First-principles data

crystal & space group & theory & result \\
\hline
Hf3Cu2Ag & Fd-3m & DFT (r2SCAN) & ρ_calc 12.10 g cm⁻³; energy above the convex hull of competing phases 146 meV/atom; cohesion energy 4.97 eV per atom; total DOS at the Fermi energy 0.98 per eV per atom \\
tetragonal Ta₅W₁₇Ge₂ & P4mm, tetragonal & DFT (r2SCAN) & ρ_calc 17.83 g cm⁻³; cohesion energy 7.60 eV per atom; total DOS at the Fermi energy 0.515 per eV per atom \\
rhombohedral ordered In₀.₆Al₀.₄Sb & R3m, rhombohedral & DFT (r2SCAN) & ρ_calc 5.094 g cm⁻³; average nearest-neighbor distance ⟨dNN⟩ 2.745 Å; cell length a 4.526 Å; unit cell dimension c 55.51 Å; average nearest-neighbor distance at the 4-coordinate Sb site 2.774 Å \\
YCo2GaC & Cmcm & DFT (r2SCAN) & ρ_calc 7.01 g cm⁻³; cohesion energy 5.15 eV per atom; total DOS at the Fermi energy 0.53 per eV per atom \\